Q: What does DFT-r2SCAN give for CuAuGa [I4mm]?
A: The spectral width of the indefinite-permittivity range is 0.00 eV and the average interband ε₂ between 800 and 2500 nm is 36.